Computed values

* RbBaAg₂Te₄ [I4mm]: r2SCAN+rVV10 hull distance 0.0 meV/atom, cohesive energy 3.29 eV/atom, density of states at the Fermi level 0.25 per eV per atom, bare linear specific-heat coefficient γb 4.64 mJ/(mol K²), density ρ 6.21 g/cc, formation energy with SOC -0.863 eV/atom
* CrMn2Ni9 [P4/mmm]: DFT-r2SCAN hull distance 10 meV/atom, cohesive energy 4.44 eV/atom, density of states at the Fermi level 0.56 per eV per atom, bare linear specific-heat coefficient γb 15.7 mJ/(mol K²), density ρ 8.61 g/cc
* Mg5AgZn4 [P4/mmm]: DFT-r2SCAN hull distance 52 meV/atom, cohesive energy 1.83 eV/atom, density of states at the Fermi level 0.28 per eV per atom, bare linear specific-heat coefficient γb 6.6 mJ/(mol K²), density ρ 4.66 g/cc
* Sc₃P₂S [Immm]: DFT-r2SCAN hull distance 0.0 meV/atom, cohesive energy 5.53 eV/atom, density of states at the Fermi level 0.27 per eV per atom, bare linear specific-heat coefficient γb 3.78 mJ/(mol K²), density ρ 3.44 g/cc